According to r2SCAN+rVV10, C₂H₈N₂O₃Pt (space group P2₁2₁2₁) has a cell volume V (Z = 4) of 549.8 Å³.

At the PET-OMAD-S (machine-learned potential) level, LaCu (space group Pm3̄m) shows a cell volume (2 atoms) of 45.78 Å³.

According to rVV10, C4Cl6 (space group C2/m) has a unit cell volume of 475.2 Å³ and a number of atoms in the cell of 20.

At the DFT-PBEsol level, Al₅P₃As₂ (space group R3m) shows a cell volume (hexagonal axes, 30 atoms) of 642.6 Å³ and a volume per atom of 21.42 Å³.